First-principles data

r2SCAN meta-GGA run on Sr5NiPd2Zn2 (Cmcm, #63) finished: density = 4.87 g/cm³, cohesive energy = 2.83 eV/atom, states at Fermi level = 0.51 per eV per atom
rev-vdW-DF2 run on Bi2SbTe3 (P-3m1, #164) finished: density = 7.48 g/cm³, energy above competing phases = 6 meV/atom, states at Fermi level = 0.02 per eV per atom
rev-vdW-DF2 run on Bi2AsS2 (P-1, #2) finished: density = 6.57 g/cm³, energy above competing phases = 195 meV/atom
r2SCAN+rVV10 run on TiSnO4 (Cmmm, #65) finished: density = 5.70 g/cm³, energy above competing phases = 23 meV/atom, cohesive energy = 5.91 eV/atom
r2SCAN meta-GGA run on TaNbCN (C2/m, #12) finished: density = 11.26 g/cm³, mean distance to the nearest neighbour = 2.190 Å, lattice constant a = 10.46 Å, lattice constant b = 3.150 Å, lattice constant c = 5.454 Å, β of the conventional cell = 100.1 °
r2SCAN+rVV10 run on shandite Rh3Sn2S2 finished: density = 8.26 g/cm³, cohesive energy = 4.94 eV/atom, states at Fermi level = 0.538 per eV per atom [expt.: density = 8.243 g/cm³ (trigonal, X-ray density)]
r2SCAN meta-GGA run on Co2NiPt9 (P4/mmm, #123) finished: density = 18.6 g/cm³
r2SCAN meta-GGA run on MnCo2Al4 (R-3m) finished: density = 5.03 g/cm³, energy above competing phases = 21 meV/atom, cohesive energy = 4.28 eV/atom, states at Fermi level = 0.33 per eV per atom